Calculated properties

MACE-MPA-0 (machine-learned potential) gives NaTiSi2O6 (C2/c) a unit-cell volume of 454.5 Å³ and a number of atoms in the cell of 40.
r²SCAN predicts that monoclinic Ti2HgBr4 (C2/m) has a unit-cell volume of 412.7 Å³ and a number of atoms in the cell of 14.
GGA-PBE gives monoclinic Sc2Zr3Si4 (P2_1/c) a unit-cell volume (18 atoms) of 341.8 Å³.
r²SCAN predicts that monoclinic Sr6Si2SO (C2/m) has a unit-cell volume (Z = 2) of 594.0 Å³.
PBE+D3(BJ) predicts that cassiterite (SnO2) has a unit-cell volume (Z = 2) of 73.97 Å³.
rigid-ion Morse (force field) gives tetragonal BaCaTi2O6 (P4/mmm) a unit-cell volume of 121.1 Å³ and a number of formula units Z of 1.
MS2 predicts that linnaeite (Co3S4) has a unit-cell volume (Z = 8) of 863.0 Å³.
rigid-ion Morse (force field) gives tetragonal GeSiO4 (I-4) (remark: doubtful) a unit-cell volume of 226.4 Å³ and a number of formula units Z of 2.
r²SCAN gives orthorhombic CoAuSn8 (C222) a unit-cell volume (Z = 2) of 473.9 Å³.
SevenNet-0 (machine-learned potential) predicts that cubic Ta2Co21B6 (Fm-3m) has a unit-cell volume (Z = 4) of 1158 Å³.
r²SCAN predicts that trigonal Mn3Co12Ir17B (P3m1) has a unit-cell volume (Z = 1) of 431.6 Å³.
r²SCAN predicts that Sc2OsPb (P4/mmm) has a unit-cell volume of 83.04 Å³ and a number of formula units Z of 1.
r2SCAN+rVV10 predicts that ZrSnS2Se2 (P-3m1) has a unit-cell volume (6 atoms) of 145.2 Å³.
r2SCAN+rVV10 predicts that monoclinic ScAlSe3 (C2/m) has a unit-cell volume of 501.2 Å³ and a number of formula units Z of 4.
GAM gives orthorhombic AuInSe2 (Fmm2) a unit-cell volume of 1047 Å³ and a number of atoms in the cell of 32.
HSE predicts that Rb2CaCl2I2 (I4/mmm) has a unit-cell volume of 549.9 Å³ and a number of formula units Z of 2.
LDA predicts that rhombohedral ScCdInO4 (R3m) has a unit-cell volume (hexagonal axes, Z = 3) of 279.7 Å³.
r²SCAN gives Nd(OH)2Cl (P21/m) a unit-cell volume of 152.3 Å³ and a number of atoms in the cell of 12.
PET-OMat-S (machine-learned potential) gives Hf2VNiSi4 (Pm) a unit-cell volume of 125.3 Å³ and a number of formula units Z of 1.
r²SCAN gives tetragonal MgRuO4 (I4_1/amd) a unit-cell volume of 292.0 Å³ and a number of formula units Z of 4.
RPBE gives tetragonal HfZr2TiN4 (P4/mmm) a unit-cell volume (8 atoms) of 93.87 Å³.
PET-OMat-S (machine-learned potential) gives LaYO3 (Imma) a unit-cell volume (Z = 4) of 313.7 Å³.
r²SCAN gives tetragonal USbS (P4/nmm) a unit-cell volume of 148.5 Å³ and a number of formula units Z of 2.
r2SCAN+U+rVV10 gives monoclinic PbBiMn2AlO8 (Cm) a unit-cell volume (26 atoms) of 325.5 Å³ and a volume per atom of 12.52 Å³.